First-principles data

MgCo2SbO6 in R3, at 300 K
functional: r2SCAN+U
lattice heat conductivity: 14 W m-1 K-1
isotopically pure lattice thermal conductivity: 14 W m-1 K-1
lattice contribution to the thermal conductivity with 100 nm grains: 7.3 W m-1 K-1
thermal diffusivity α (lattice only): 4.9 mm²/s
heat capacity at constant volume (C_v): 2.93 MJ/(m³ K)
heat-capacity-weighted mean anharmonic linewidth relative to frequency (%): 1.1

α-Al2O3 in No. 167, Al-site Si paired with Al-site Hf
functional: DFT-HSE06
remark: Hf_Al–Si_Al(-4) can rearrange into a lower defect; some electrons of Hf_Al–Si_Al(-4) may be the host's own; some electrons of Hf_Al(-2) may be the host's own; some electrons of Si_Al(-3) may be the host's own
pairing energy (positive means attraction) for Fermi level at the conduction band minimum: 2.07 eV

C4H4TlI3N2 in No. 2, +1.5% uniaxial strain along [010]
functional: HSE06+D3(BJ)
theoretical minimum direct band gap: 2.990 eV

HgMo3Se6 in No. 164
functional: r2SCAN+rVV10
cell volume per atom: 21.3 Å³/atom

HgIn in No. 166, (10-11)-oriented surface, terminated by In over Hg
functional: DFT-r2SCAN
workfunction: 3.93 eV

Ca2Ga2O5 in No. 46
functional: DFT-r2SCAN
E above hull: 9 meV/atom
cohesive energy (E_coh): 5.30 eV per atom
mass density: 4.58 g/cm³

C14H15NO in P-1
functional: DFT-HSE06
theoretical electronic band gap: 4.66 eV

ordered Mg0.5Zn0.5Pt in No. 123
functional: DFT-r2SCAN
n(Pt 5d) per atom summed over filled states: 9.3
platinum 5d band centre (filled states only, Fermi level at zero): -3.33 eV
n(Zn 3d) per atom summed over filled states: 10
zinc 3d band centre (filled states only, Fermi level at zero): -7.35 eV

BaVO3 in No. 1
functional: r2SCAN+U
u_rms(O) along a at 298 K: 0.081 angstrom
b-axis RMS displacement of O at 298 K: 0.080 angstrom
rms vibrational amplitude of oxygen in the c direction at 298 K: 0.083 angstrom

MgZrO3 in R3c, electrons
functional: r2SCAN with spin–orbit coupling
S at carrier concentration 1e+18 cm⁻³ and T = 900 K: -864 μV/K
S at carrier concentration 1e+19 cm⁻³ and T = 900 K: -666 μV/K
S at carrier concentration 1e+20 cm⁻³ and T = 900 K: -468 μV/K
S at carrier concentration 1e+21 cm⁻³ and T = 900 K: -270 μV/K

Sr2SiO4 in No. 139, on the lattice of Ca2SiO4
functional: DFT-r2SCAN
average nearest-neighbour interatomic distance: 1.937 angstrom
mean distance between the strontium site and the 9 closest atoms: 2.487 angstrom

film of rhombohedral RbDyS2(10-14) on cubic Ge(110)
functional: r2SCAN+rVV10 with HSE06 band edges
remark: 4f levels left out
band offset VBM(RbDyS2) − VBM(Ge): -1.99 eV
band offset CBM(RbDyS2) − CBM(Ge): 0.480 eV

W2CoNi6 in No. 12
functional: DFT-r2SCAN
N(E_F) with SOC: 0.77 per eV per atom
cohesive energy with SOC: 5.21 eV per atom

Rb3AcNb2O8 in No. 164
functional: DFT-r2SCAN
remark: has imaginary modes; without LO-TO splitting
highest optical phonon frequency at Γ: 884 cm^-1

Mg9Sn5 in No. 148
functional: DFT-HSE06
theoretical electronic band gap: 0.00 eV

Ta4Cr3 in P6/mmm
functional: DFT-HSE06
formation enthalpy: 0.40 eV per atom